* monoclinic SnGeSSe3 (No. 6): rev-vdW-DF2 energy of mixing from Sn2SSe3 and Ge2SSe3 in the Pmn21 structure 17.40 meV/atom